CdHgV2O6 in P1 was studied in AM05 (remark: doubtful: it includes the strain energy of another functional's geometry), where its energy difference ΔE with respect to the P1 arrangement having 100% dissimilar-atom pairs equals 25.72 meV per atom.